- CsPbBr3 in C2/m: HSEsol volume of the unit cell (Z = 4) 810.8 Å³
- Ba₂H₂MgO₂ in I4/mmm: HSE06 volume of the unit cell 234.2 Å³, number of atoms in the cell 14
- In2SeCl4 in I4/mmm: HSE06 volume of the unit cell (14 atoms) 456.2 Å³
- NZr₄ in Cmmm: TPSS volume of the unit cell 193.9 Å³, number of formula units Z 2
- HfO₈Sn₃ in P-42m: SCAN volume of the unit cell 133.9 Å³, number of formula units Z 1
- Mo₂SSe₃ in P3m1: r2SCAN+D3(BJ) volume of the unit cell (6 atoms) 118.7 Å³
- Sc4As3S in R-3m: r²SCAN volume of the unit cell (hexagonal axes, Z = 3) 475.9 Å³, volume per atom 19.83 Å³
- BiSn₃ in Immm: r2SCAN+rVV10 volume of the unit cell 229.0 Å³, number of atoms in the cell 8
- AgHgS in Cmcm: PBEsol volume of the unit cell 289.4 Å³, number of formula units Z 4
- Ag₂Al in P4/nmm: r2SCAN+rVV10 volume of the unit cell (6 atoms) 99.23 Å³, volume per atom 16.54 Å³
- rock-salt aluminum nitride: LDA volume of the unit cell (8 atoms) 64.91 Å³
- Au₂ClSb in R3m: PBE volume of the unit cell (hexagonal axes) 334.2 Å³, number of atoms in the cell 12, volume per atom 27.85 Å³